First-principles data

Formula & Symmetry & Functional & Volume of the conventional unit cell (hexagonal axes, Z = 3) [Å³] \\
\hline
NiPd & No. 166 & EAM (force field) & 79.22 \\